- FeHfTe (space group F-43m, No. 216): r²SCAN+rVV10 cell volume V (12 atoms) 215.8 Å³
- Co2Pt2NiAl (space group P4mm, No. 99): r²SCAN cell volume V 76.38 Å³, number of atoms in the cell 6, volume per atom 12.73 Å³
- Er2CdS4 (space group Fd-3m, No. 227): r²SCAN cell volume V 1388 Å³, number of atoms in the cell 56, volume per atom 24.78 Å³
- Tl6OSe2 (space group P-3m1, No. 164): PBEsol conventional cell volume 235.7 Å³, number of formula units Z 1